First-principles data

| Compound | Symmetry | Theory | Volume of the conventional unit cell (hexagonal axes, Z = 3) [Å³] | Volume per atom [Å³] |
|---|---|---|---|---|
| Sm6NpO12 | R-3 | r²SCAN | 856.7 | 15.03 |